Computed values

## CaNb2O4 [Pbcm, #57]
DFT-r2SCAN results
unit cell volume: 351.7 Å³
number of atoms in the cell: 28

## As8O13 [R-3m, #166]
r2SCAN+D4 results
unit cell volume (hexagonal axes): 2013 Å³
number of atoms in the cell: 126

## Ba2AuTl [Fm-3m]
DFT-r2SCAN results
unit cell volume (16 atoms): 562.9 Å³
volume per atom: 35.18 Å³

## Sr2PdAuIn4 [Amm2, #38]
WC results
unit cell volume: 393.4 Å³
number of atoms in the cell: 16

## NiPt5Fe2 [I4/mmm, #139]
DFT-PBEsol results
unit cell volume: 221.3 Å³
number of atoms in the cell: 16
volume per atom: 13.83 Å³

## TiNiPt2Al2 [Amm2]
DFT-PBEsol results
unit cell volume: 167.6 Å³
number of atoms in the cell: 12

## Ba2CeMnO5 [P2_1/c, #14]
r2SCAN+U results
unit cell volume: 630.4 Å³
number of formula units Z: 4

## ilmenite-type MnGeO3 [R-3, #148]
SevenNet-0 (machine-learned potential) results
unit cell volume (hexagonal axes, 30 atoms): 327.6 Å³

## NiSeS [P2_1/c, #14]
DFT-PBEsol results
unit cell volume (Z = 4): 185.5 Å³

## NiGa2P3 [Cm, #8]
SCAN results
unit cell volume: 446.0 Å³
number of formula units Z: 4

## Ir3NiSi2 [P-4m2, #115]
r2SCAN+rVV10 results
unit cell volume: 84.39 Å³
number of atoms in the cell: 6

## Ti2PtS4Se2 [P3m1, #156]
HSE06+D3(BJ) results
unit cell volume (Z = 1): 169.9 Å³

## Hf2ZrSiO8 [C222]
DFT-r2SCAN results
unit cell volume (24 atoms): 300.0 Å³
volume per atom: 12.50 Å³

## LaCd4Bi4 [C2/m]
DFT-r2SCAN results
unit cell volume: 608.6 Å³
number of atoms in the cell: 18
volume per atom: 33.81 Å³

## Ga3Bi5 [P2_1/m, #11]
r2SCAN+rVV10 results
unit cell volume (Z = 2): 465.3 Å³

## ScZrNi2 [P4/mmm, #123]
MACE-MPA-0 (machine-learned potential) results
unit cell volume: 66.14 Å³
number of formula units Z: 1

## SnSi7 [Amm2, #38]
DFT-PBEsol results
unit cell volume (16 atoms): 346.1 Å³

## Pa2NiIn4Te2 [I-4m2, #119]
DFT-r2SCAN results
unit cell volume: 456.5 Å³
number of formula units Z: 2

## Sc5N4P [I4/m, #87]
DFT-PBE results
unit cell volume (Z = 2): 258.7 Å³
volume per atom: 12.93 Å³

## AlB2-type NbB2 [P6/mmm, #191]
DFT-PBE results
unit cell volume (Z = 1): 28.13 Å³

## zinc-blende BeSe
DFT-r2SCAN results
unit cell volume (Z = 4): 137.5 Å³

## Ta3TiCN3 [Pm]
DFT-r2SCAN results
unit cell volume: 85.72 Å³
number of atoms in the cell: 8

## Cu2AgZn [P4mm, #99]
DFT-PBEsol results
unit cell volume: 52.87 Å³
number of formula units Z: 1

## Ge4Si3C [P3m1]
MS2 results
unit cell volume: 151.7 Å³
number of atoms in the cell: 8